DFT results

Calculations on Sc3In2N5 [No. 12] with PBE yield a volume of the conventional unit cell of 243.0 Å³ and a number of formula units Z of 2.